Simulation summary

compound, space group, method, remark, result, expt.
V3MoRu2, No. 123, PET-OMAD-S (machine-learned potential), -, shear modulus (Hill average) 91.38 GPa; Young's modulus (Hill average) 243.3 GPa; elastic constant C11 363.2 GPa; elastic constant C12 185.7 GPa; elastic constant C13 169.2 GPa; elastic constant C33 387.6 GPa, -
MoPd3, No. 166, EAM (force field), -, shear modulus (Hill average) 32.83 GPa; Young's modulus (Hill average) 91.55 GPa; elastic constant C11 202.6 GPa; elastic constant C12 117.6 GPa; elastic constant C13 106.7 GPa; elastic constant C33 233.6 GPa, -
orthorhombic cesium lead bromide, -, DFT-PBEsol, -, shear modulus (Hill average) 7.28 GPa; Young's modulus (Hill average) 18.84 GPa; Poisson's ratio (Hill average) 0.294; longitudinal speed of sound in a polycrystal 2.181 km/s; transverse speed of sound in a polycrystal 1.178 km/s, Young's modulus = 15.8 GPa
Y3PdNiCuGa3, No. 174, SevenNet-0 (machine-learned potential), doubtful: it relaxed to a cell whose proportions differ from the given one's by over 8%, shear modulus (Hill average) 15.72 GPa; Young's modulus (Hill average) 44.58 GPa; elastic constant C11 111.6 GPa; elastic constant C12 78.14 GPa; elastic constant C13 84.69 GPa; elastic constant C33 95.50 GPa, -
Pb3CdSe2Te2, No. 166, GFN1-xTB (tight binding), -, shear modulus (Hill average) 23.34 GPa; Young's modulus (Hill average) 63.19 GPa; elastic constant C11 98.69 GPa; elastic constant C12 51.58 GPa; elastic constant C13 62.78 GPa; elastic constant C33 97.42 GPa, -
Nb3Ni, No. 223, SevenNet-l3i5 (machine-learned potential), -, shear modulus (Hill average) 54.36 GPa; Young's modulus (Hill average) 148.5 GPa; elastic constant C11 295.5 GPa; elastic constant C12 129.5 GPa; elastic constant C44 40.69 GPa; Poisson's ratio (Hill average) 0.366, -
Zn6SSe2Te3, No. 6, Stillinger-Weber (force field), -, shear modulus (Hill average) 32.62 GPa; Young's modulus (Hill average) 86.08 GPa; Poisson's ratio (Hill average) 0.320; longitudinal speed of sound in a polycrystal 4.809 km/s; transverse speed of sound in a polycrystal 2.477 km/s; elastic Debye temperature 281.9 K, -
Ga2AsSb, No. 156, DFT-PBEsol, -, shear modulus (Hill average) 33.41 GPa; Young's modulus (Hill average) 84.15 GPa; elastic constant C11 105.4 GPa; elastic constant C12 39.82 GPa; elastic constant C13 26.22 GPa; elastic constant C33 129.2 GPa, -